Simulation summary

the study of a defect (r2SCAN, against HSE06's band edges) predicts that the N_{i} defect in Be2Si2AsP3 [No. 5] has a defect formation energy at mid-gap under the most favorable growth conditions of 3.40 eV and an energy to form the interstitial from its elemental reservoir at a mid-gap Fermi level of 1.20 eV.
the study of a defect (r2SCAN+rVV10, against HSE06's band edges) gives Zn on In's site in InAl3Sb4 [P-43m] a defect formation energy at mid-gap under the most favorable growth conditions of -0.15 eV.
the study of a defect (r2SCAN+rVV10, against HSE06's band edges) gives interstitial H in Ga7AlSb8 [F-43m] a defect formation energy at mid-gap under the most favorable growth conditions of 1.87 eV.
the study of a defect (r2SCAN+rVV10, against HSE06's band edges) gives Pd on Ag's site in CaAg2SnO4 [C2/c] a defect formation energy at mid-gap under the most favorable growth conditions of 1.81 eV.
the study of a defect (r2SCAN, against HSE06's band edges) gives the Ru_{Cu} defect in stannite copper zinc germanium sulfide [No. 121] a defect formation energy at mid-gap under the most favorable growth conditions of 2.70 eV.
the study of a defect (r2SCAN+rVV10, against HSE06's band edges) predicts that the H_{i} defect in chalcopyrite CuBS2 has a defect formation energy at mid-gap under the most favorable growth conditions of 2.13 eV and a defect formation energy of interstitial hydrogen in the +1 charge state for EF at the top of the valence band of 1.23 eV.
the study of a defect (r2SCAN+rVV10, against HSE06's band edges) predicts that Ta on Mo's site in 3R-MoSe2 [R3m] has a defect formation energy at mid-gap under the most favorable growth conditions of -0.35 eV and a defect formation energy at mid-gap on the lowest-energy site under the most favorable growth conditions of -0.35 eV.
the study of a defect (r2SCAN+rVV10, against HSE06's band edges, with one trapped carrier's self-interaction removed) gives Zr on Ta's site in TaTeCl9 [C2/c] a defect formation energy at mid-gap under the most favorable growth conditions of 0.90 eV.